According to r2SCAN, SrGaSi in Pmmm has an E above hull of 0.0 meV/atom, an E_coh of 3.65 eV atom⁻¹, a density of states at the Fermi level of 0.33 per eV per atom, a γ_bare of 2.31 mJ/(mol K²) and a calculated density of 4.30 g/cm³.

According to PBEsol+DMFT, ruthenium aluminide (RuAl) in P4/mmm, No. 123 has a linear specific heat coefficient γ of 4.566 mJ/(mol K²).

At the PBEsol+DMFT level, O6 Sn1 V2 in P3̄1m, No. 162 shows a linear specific heat coefficient γ of 55.224 mJ/(mol K²).

At the r2SCAN level, MgPtF6 in R-3 shows a Cv(50 K) of 27.2 J/(mol K), a Cv(100 K) of 72.0 J/(mol K), a Cv(200 K) of 130.4 J/(mol K), a Cv(298 K) of 159.2 J/(mol K), a Cv(600 K) of 187.2 J/(mol K) and a Cv(1000 K) of 195.2 J/(mol K).